When Pt3AuAl8 (Pm-3m, no. 221) is calculated with LAK (remark: doubtful), the energy of mixing from AuAl2 and PtAl2 in the Fm-3m structure is -3.102 meV/atom.